Computed values

Calculations on cubic NpGe₃ (Pm-3m) with r²SCAN yield a cohesive energy of 4.35 eV per atom, a calculated density of 9.82 g/cm^3 and an E_form (SOC) of -0.330 eV per atom.
With r²SCAN+rVV10, we obtain for PbCl6F2 (P-1) a Cl–Cl nearest-neighbor distance of 2.00 angstrom, a shortest Pb–F bond length of 2.25 angstrom and a shortest Pb–Cl bond length of 2.36 angstrom.
With r²SCAN, we obtain for MgAg4Ga (P4/mmm) a resistivity × MFP, worst axis of 11.4 ×10⁻¹⁶ Ω m².
Calculations on holes in cubic KCdF3 (Pm-3m) with HSE06 + spin-orbit coupling yield a thermoelectric power (TEP) at 900 K with doping of 1e+18 per cubic centimetre of 782 μV/K, a thermoelectric power (TEP) at 900 K with doping of 1e+19 per cubic centimetre of 584 μV/K, a thermoelectric power (TEP) at 900 K with doping of 1e+20 per cubic centimetre of 385 μV/K and a thermoelectric power (TEP) at 900 K with doping of 1e+21 per cubic centimetre of 187 μV/K.